{"formula": "SrCuGa2", "sg": "Cmcm", "xc": "r2SCAN", "worst-axis ρ0λ [×10⁻¹⁶ Ω m²]": 19.2}
{"formula": "ZrSnSe4", "sg": "Imm2, orthorhombic", "xc": "r2SCAN+rVV10 and r2SCAN", "electron Fröhlich coupling constant": 1.01, "polaron binding energy for electrons [meV]": 19, "effective mass of the electron polaron [mₑ]": 0.56, "Fröhlich coupling constant α for holes": 1.05, "binding energy of the hole polaron [meV]": 20, "m_pol (holes) [mₑ]": 0.68}
{"formula": "NbCrPt2", "sg": "P4/mmm", "xc": "r2SCAN", "number of 4d electrons per niobium atom in filled states": 4.2, "centroid of the occupied Nb 4d PDOS (EF = 0) [eV]": -2.92, "number of 3d electrons per chromium atom in filled states": 5.0, "centroid of the occupied Cr 3d PDOS (EF = 0) [eV]": -1.88, "number of 5d electrons per platinum atom in filled states": 8.8, "centroid of the occupied Pt 5d PDOS (EF = 0) [eV]": -4.16}
{"formula": "stibioclaudetite (SbAsO3)", "sg": "P21/c, monoclinic", "xc": "r2SCAN+rVV10", "single-crystal elastic constant C46 [GPa]": -3.7}
{"formula": "CrFe4Rh", "sg": "F-43m", "case": "neutral Cr-on-Fe antisite, 24-atom cell", "xc": "r2SCAN", "remark": "doubtful", "density of states within about 0.4 eV of the Fermi energy [states/eV per atom]": 0.846, "spin polarization near EF [%]": 19.49, "total magnetization of the cell [Bohr magnetons]": 56.19, "maximum local spin moment [Bohr magnetons]": 3.345}
{"formula": "SbTe2", "sg": "C2/m, monoclinic", "case": "spin polarization neglected", "xc": "r2SCAN+rVV10", "volumetric mass density [g/cc]": 6.61, "cohesive energy Ec [eV atom⁻¹]": 2.65, "total density of states (TDOS) at EF [per eV per atom]": 0.56}
{"formula": "Rb4LiF6", "sg": "Cc, monoclinic", "xc": "r2SCAN", "volume per atom [Å³ per atom]": 21.5}
{"formula": "hcp yttrium", "measured": "C33 = 76.9 GPa, C44 = 24.3 GPa (single crystal), C66 = 24.7 GPa", "xc": "PBEsol", "elastic stiffness constant C33 [GPa]": 85.4, "elastic stiffness constant C44 [GPa]": 26.0, "elastic stiffness constant C66 [GPa]": 26.3}
{"formula": "Ruddlesden-Popper SrLa2Al2O7", "case": "V_O center, 2b position, fractional coordinates 0, 0, 0.5, optimal growth conditions for forming the defect", "xc": "r2SCAN with HSE06 band edges", "remark": "further charges may be stable", "formation energy with the Fermi level at midgap [eV]": -1.88}
{"formula": "BaGa2Ge2O8", "sg": "P21/c, monoclinic", "case": "Co_Ga center, 4e site (0.43, 0.08, 0.73)", "xc": "r2SCAN with HSE06 band edges", "remark": "further charges may be stable", "zero-phonon line (ZPL) for electron capture at q = +1 [eV]": 3.56, "Franck-Condon shift dFC for capture of an electron by a center of charge +1 [eV]": 0.86, "average phonon energy ⟨ħω⟩ for electron trapping at a defect of charge +1 [meV]": 82, "lower-bound Huang-Rhys factor for capture of an electron by the defect with charge +1": 10.5, "classical nonradiative multiphonon (NMP) barrier for electron capture in charge state +1 [eV]": 2.13, "emission peak energy for radiative electron capture in charge state +1 [eV]": 2.70}
{"formula": "Ag3Cr(PO4)2", "sg": "C2/m, monoclinic", "xc": "HSE06", "max abs(m) in Cr atomic spheres [Bohr magnetons]": 2.46}
{"formula": "In4Sn4Bi", "sg": "I4/mmm, tetragonal", "xc": "r2SCAN", "EFG tensor eigenvalue Vzz for In [×10²¹ V/m²]": 1.84, "η of the EFG at In": 0.69, "abs(CQ) for In [MHz]": 34.4, "maximum indium nuclear quadrupole resonance (NQR) frequency [MHz]": 5.51, "EFG tensor eigenvalue Vzz for Sn [×10²¹ V/m²]": -2.31, "η of the EFG at Sn": 0.37}
{"formula": "Sc3Ir2In3", "sg": "P-62m, hexagonal", "case": "lattice parameters set to Ti3Ir2In3 values", "xc": "PBEsol", "electron-phonon resistivity at 300 K [uOhm cm]": 23.4}
{"formula": "Mg3HgO4", "sg": "P-6m2, hexagonal", "xc": "SevenNet-0 (machine-learned potential)", "Hill-averaged shear modulus GH [GPa]": 30.34, "VRH Young's modulus [GPa]": 83.73, "elastic stiffness constant C11 [GPa]": 157.8, "elastic stiffness constant C12 [GPa]": 127.2, "elastic stiffness constant C13 [GPa]": 83.73, "elastic stiffness constant C33 [GPa]": 150.4}
{"formula": "ZrMnNiSi2", "sg": "I-4m2, tetragonal", "xc": "r2SCAN+SOC", "orbital magnetic moment of nickel with spins along the b axis [Bohr magnetons]": 0.004}
{"formula": "NaBa2LaF8", "sg": "I-4m2, tetragonal", "xc": "HSE06", "calculated minimum vertical gap between the valence and conduction bands [eV]": 8.85, "calculated Eg^SOC [eV]": 8.73}
{"formula": "La5Mg4In4", "sg": "I4/m", "xc": "r2SCAN", "logarithmic derivative of the magnetic moment with respect to volume": 1.12, "bulk modulus −V(∂P/∂V) [GPa]": 44.1}
{"formula": "CaFe3Si4O12", "sg": "P21", "xc": "r2SCAN+U", "magnetization M [Bohr magnetons per atom]": 0.00}
{"formula": "Hf2CrZn", "sg": "P4/mmm, tetragonal", "xc": "r2SCAN", "volume per atom [Å³ per atom]": 17.2}
{"formula": "Mg2SnS4", "sg": "Pnma", "case": "Li on Mg's site, site 4c at 0.23 0.25 0.5", "xc": "HSE06", "ε(+1/-1) − Ev [eV]": 0.87, "Ec − ε(+1/-1) [eV]": 2.37}
{"formula": "K2InMoF6", "sg": "Pmmn, orthorhombic", "xc": "r2SCAN+U+rVV10", "energy above the hull (EAH) [meV/atom]": 99, "volumetric mass density [g/cc]": 3.46}
{"formula": "Ba5Nb2O10", "sg": "Cmc21", "case": "(010) surface, ending in O over 2 Ba and O", "xc": "r2SCAN", "specific surface energy [J/m^2]": 0.71}
{"formula": "Rb2LiFeF6", "sg": "Fm-3m, cubic", "xc": "r2SCAN+U", "single-crystal elastic constant C11 [GPa]": 62.7, "single-crystal elastic constant C12 [GPa]": 43.3, "single-crystal elastic constant C44 [GPa]": 39.1}
{"formula": "La2Hf2O7 (LHO)", "sg": "Cmc21, orthorhombic", "xc": "r2SCAN", "remark": "signs depend on the cell's orientation", "ionic contribution to the Pockels coefficient r13 [pm/V]": 3.13, "ionic contribution to the Pockels coefficient r23 [pm/V]": 2.61, "ionic contribution to the Pockels coefficient r33 [pm/V]": 0.71, "ionic contribution to the Pockels coefficient r42 [pm/V]": 0.39, "ionic contribution to the Pockels coefficient r51 [pm/V]": -0.09}